Compound & Space group & Functional & Result \\
\hline
tetragonal Sr$_{4}$TeSe$_{3}$ & P4/mmm & DFT-r2SCAN & unit cell volume 261.3 Å³; number of formula units Z 1; volume per atom 32.66 Å³ \\
tetragonal YMnSi & P4/nmm & DFT-PBEsol & unit cell volume (Z = 2) 106.4 Å³; volume per atom 17.73 Å³ \\
Ba2Ca4Se5S & C2 & SOGGA & unit cell volume 671.8 Å³; number of formula units Z 2 \\
trigonal Dy$_{2}$Rh$_{12}$As$_{7}$ & P$\bar{3}$ & DFT-r2SCAN & unit cell volume 329.7 Å³; number of formula units Z 1 \\
MnSi2 & Fm-3m & MACE-MPA-0 (machine-learned potential) & unit cell volume (Z = 4) 169.0 Å³ \\
orthorhombic NaCa$_{2}$AgAs$_{2}$ & Pmc2$_{1}$ & DFT-HSE06 & unit cell volume 274.6 Å³; number of formula units Z 2; volume per atom 22.88 Å³ \\
monoclinic MoAgSi$_{2}$ & C2/m & DFT-r2SCAN & unit cell volume 486.7 Å³; number of atoms in the cell 32 \\
Rb2BeCdAs2 & P-4m2 & PET-MAD-S 1.6 (machine-learned potential) & unit cell volume (Z = 1) 160.5 Å³ \\
hexagonal RbLa$_{2}$Te$_{3}$ & P6$_{3}$/mmc & r2SCAN+rVV10 & unit cell volume (12 atoms) 455.0 Å³ \\
CdI2-type MgI$_{2}$ & P$\bar{3}$m1 & r2SCAN+rVV10 & unit cell volume (Z = 1) 103.1 Å³ \\
monoclinic ordered Sn$_{0.5}$Ge$_{0.5}$Se & C2/m & TM & unit cell volume 191.2 Å³; number of atoms in the cell 8 \\
monoclinic K$_{6}$Au$_{2}$Si$_{5}$Ge$_{3}$ & Pm & DFT-r2SCAN & unit cell volume 474.6 Å³; number of formula units Z 1 \\
rhombohedral AuAgNi$_{2}$In & R3m & OFR2 & unit cell volume (hexagonal axes, Z = 3) 230.3 Å³ \\
L12 HfPt$_{3}$ & - & DFT-HSE06 & unit cell volume 64.07 Å³; number of formula units Z 1; volume per atom 16.02 Å³ \\
PtNi2Cu3 & Amm2 & PET-OMat-S (machine-learned potential) & unit cell volume (12 atoms) 146.1 Å³ \\
Bi2Te3-type In2Te3 & R-3m & r2SCAN+D3(BJ) & unit cell volume (hexagonal axes) 462.8 Å³; number of atoms in the cell 15 \\
trigonal Pd$_{2}$Ga$_{2}$Ge & P$\bar{3}$m1 & MACE-MPA-0 (machine-learned potential) & unit cell volume (5 atoms) 84.75 Å³ \\
Mg6NiIn2 & P-62m & DFT-r2SCAN & unit cell volume 185.4 Å³; number of formula units Z 1; volume per atom 20.60 Å³ \\
triclinic Ba$_{8}$Sr$_{8}$Ca$_{7}$GdBiMo$_{7}$O$_{48}$ & P1 & DFT-r2SCAN & unit cell volume 1160 Å³; number of atoms in the cell 80; volume per atom 14.50 Å³ \\
orthorhombic Cs$_{2}$CdGe$_{3}$S$_{8}$ & P2$_{1}$2$_{1}$2$_{1}$ & HSE06+D3 & unit cell volume 1510 Å³; number of atoms in the cell 56; volume per atom 26.97 Å³ \\
orthorhombic In$_{2}$Ga$_{4}$AlP$_{7}$ & Imm2 & PET-OMAD-S+D3(BJ) (machine-learned potential) & unit cell volume (Z = 2) 587.9 Å³ \\
monoclinic Zn$_{2}$Al & C2/m & DFT-r2SCAN & unit cell volume 180.4 Å³; number of atoms in the cell 12; volume per atom 15.03 Å³ \\
cubic Cs$_{2}$KSbF$_{6}$ & Fm$\bar{3}$m & DFT-HSE06 & unit cell volume (40 atoms) 875.0 Å³; volume per atom 21.87 Å³ \\
HfZrV2Se8 & C2/m & rVV10 & unit cell volume 563.2 Å³; number of formula units Z 2; volume per atom 23.46 Å³ \\
trigonal WVN$_{2}$ & P3m1 & DFT (LDA) & unit cell volume (4 atoms) 43.66 Å³; volume per atom 10.91 Å³ \\
hexagonal KHgSb & P6$_{3}$/mmc & r2SCAN+rVV10 & unit cell volume 200.2 Å³; number of formula units Z 2 \\
rhombohedral AlF$_{3}$ & - & SevenNet-l3i5 (machine-learned potential) & unit cell volume (hexagonal axes, 24 atoms) 277.1 Å³ \\
rhombohedral ZnInAsSe & R3m & DFT-HSE06 & unit cell volume (hexagonal axes, 12 atoms) 311.9 Å³ \\
tetragonal LiLa$_{2}$AuO$_{2}$Te$_{2}$ & P$\bar{4}$m2 & MS-B86bl & unit cell volume 173.6 Å³; number of atoms in the cell 8 \\
CsLi2LaI6 & R3 & DFT-PBEsol & unit cell volume (hexagonal axes, Z = 3) 1152 Å³; volume per atom 38.41 Å³ \\
wurtzite InN & P6$_{3}$mc & DFT (LDA) & unit cell volume 60.41 Å³; number of formula units Z 2 \\
orthorhombic BaMg$_{2}$InGa & Fmm2 & DFT (LDA) & unit cell volume (Z = 4) 519.2 Å³ \\